Computed values

## tungsten molybdenum silicide WMo₂Si₆ [C222]
PET-OMAD-S (machine-learned potential) results
cell volume V (Z = 2): 238.5 Å³
volume per atom: 13.25 Å³

## AlSe [P63/mmc]
r2SCAN+rVV10 results
cell volume V: 200.3 Å³
number of atoms in the cell: 8
volume per atom: 25.04 Å³

## strontium iridium zinc carbide Sr₂IrZnC [P4/mmm]
PBEsol results
cell volume V: 112.1 Å³
number of formula units Z: 1
volume per atom: 22.42 Å³

## protactinium vanadium oxide PaV₃O₆ [R3]
r2SCAN+U results
cell volume V (hexagonal axes): 351.6 Å³
number of atoms in the cell: 30

## CoPtGeSi [Pmn2₁]
PBE results
cell volume V (8 atoms): 115.3 Å³

## tetragonal lead titanate [P4mm]
WC results
cell volume V: 62.11 Å³
number of atoms in the cell: 5
volume per atom: 12.42 Å³

## Be2MgHgSe4 [I-4]
PBEsol results
cell volume V: 342.3 Å³
number of formula units Z: 2

## LiMgVF7 [P1]
r2SCAN+U results
cell volume V: 219.0 Å³
number of atoms in the cell: 20
volume per atom: 10.95 Å³